First-principles data

According to BEEF-vdW, CaTbTl₂ in P4/mmm (remark: 4f moments left out) has a magnetic moment of 0.00 μB/formula unit. At the r2SCAN level, ScV₃B₈ in P6/mmm shows a magnetic moment of 0.00 μB/formula unit. According to r²SCAN+rVV10, GdIn₁₁Ge₆Te₃₆ in P1 (remark: the magnetic order is undecided) has a magnetic moment of 7.00 μB/formula unit. According to r2SCAN, YFe₂Si₂ in I4/mmm has a magnetic moment of 5.02 μB/formula unit. According to HSE06, CrCoF₆ in R3̄ has a magnetic moment of 1.00 μB/formula unit. At the LDA level, BiRuF₆ in R3̄ (remark: other calculations of this phase find no net moment) shows a magnetic moment of 1.00 μB/formula unit. According to r²SCAN+U, Sr₂CrWO₆ in P2₁/c has a magnetic moment of 2.0 μB/formula unit. At the r²SCANh level, CuIn₂AsTe₂ in I4̄m2 shows a magnetic moment of 0.00 μB/formula unit. According to r2SCAN, Mg₂PdAg in Fm3̄m has a magnetic moment of 0.00 μB/formula unit. According to r2SCAN, NbWReS₆ in P2₁/m has a magnetic moment of 0.00 μB/formula unit. At the r2SCAN level, YMn₁₅Ni₁₆ in Fm3̄m shows a magnetic moment of 72.55 μB/formula unit. According to r²SCAN0, CsAl2F7 in P2/m has a magnetic moment of 0.00 μB/formula unit. At the r²SCAN+SOC level, CrIr3 in Pm-3m shows a magnetic moment of 1.43 μB/formula unit. At the r2SCAN level, CaMgCd₄ in P6/mmm shows a magnetic moment of 0.00 μB/formula unit. According to r2SCAN, TlSeH in P4/nmm has a magnetic moment of 0.00 μB/formula unit. According to PBE, Mn₆Cu₂CO in P4/mmm (remark: another spin order may be lower) has a magnetic moment of 18.36 μB/formula unit.